- Pt9VZr2 (P4/mmm, No. 123): r2SCAN meta-GGA DOS at the Fermi level 0.37 per eV per atom
- CaScIn4O8 (R3m): r2SCAN meta-GGA DOS at the Fermi level 0.13 per eV per atom